Simulation summary

Task: estimate the r2SCAN result for Ba2NpVS6 (C2/m, No. 12).
Answer: site moments (Np) 2.57 μB and site moments (V) 1.47 μB